Calculated properties

Calculations on Ca2Pt3O8 [R-3m, #166] with r²SCAN+rVV10 yield a density ρ of 7.75 g/cm^3, a formation energy ΔE_cp relative to the most competing phases of 7 meV/atom and a cohesive energy E_c of 5.08 eV/atom.